Simulation summary

Crystal & Space group & Functional & Calculated VBM–CBM gap [eV] \\
\hline
TaNiVS4 & Imma & HSE06 hybrid DFT & 0.00 \\